DFT results

## triclinic Ba₄CuIr₂O₉ (P1)
r²SCAN+U results
energy above hull: 0.0 meV/atom
density: 7.72 g/cm³
formation energy with spin-orbit coupling: -2.098 eV/atom

## Cs2Cu(SeO4)2·4H2O (P21/c)
r²SCAN results
energy above hull: 0.0 meV/atom
cohesive energy: 3.65 eV/atom
density: 3.42 g/cm³

## tetragonal CuLu₂O₄ (I4/mmm)
r²SCAN+U results
energy above hull: 84 meV/atom
density: 9.65 g/cm³

## Rb2TlSb (P21/m)
r²SCAN+rVV10 results
energy above hull: 0.0 meV/atom
cohesive energy: 2.14 eV/atom
density: 4.79 g/cm³
formation energy with spin-orbit coupling: -0.452 eV/atom

## cubic FeSSe (P2₁3)
r²SCAN results
energy above hull: 52 meV/atom
cohesive energy: 3.75 eV/atom
density: 6.35 g/cm³

## monoclinic IInTe (P2₁/c)
r²SCAN+rVV10 results
energy above hull: 0.0 meV/atom
cohesive energy: 2.73 eV/atom
density: 5.24 g/cm³
formation energy with spin-orbit coupling: -0.522 eV/atom
observed: density 5.07 g/cm³ (monoclinic, experimental density, not X-ray)

## cubic As₄Hf₃Ni₃ (I4̄3d)
r²SCAN results
energy above hull: 0.0 meV/atom
cohesive energy: 5.30 eV/atom
density: 10.62 g/cm³
formation energy with spin-orbit coupling: -0.848 eV/atom

## orthorhombic LaN₃Np (Imma)
r²SCAN results
energy above hull: 8 meV/atom
cohesive energy: 6.08 eV/atom
density: 9.36 g/cm³
formation energy with spin-orbit coupling: -1.597 eV/atom

## monoclinic Br₄KLiMn (P2₁/m)
r²SCAN+U+rVV10 results
energy above hull: 74 meV/atom
density: 3.41 g/cm³

## tetragonal GeO₂ (I4₁/amd)
r²SCAN results
energy above hull: 83 meV/atom
cohesive energy: 4.92 eV/atom
density: 5.60 g/cm³
observed: GeO2 (rutile, P42/mnm): cohesive energy 340.9 kcal/mol; GeO2 (tetragonal, P42/mnm): density 6.239 g/cm³ (298 K)

## orthorhombic Cl₂Cs₂MnO₆V₂ (Cmm2)
r²SCAN+U results
energy above hull: 4 meV/atom
density: 3.56 g/cm³

## orthorhombic AgBaCeSeTe₂ (Cmcm)
r²SCAN+rVV10 results
energy above hull: 0.0 meV/atom
cohesive energy: 4.53 eV/atom
density: 6.33 g/cm³
formation energy with spin-orbit coupling: -1.617 eV/atom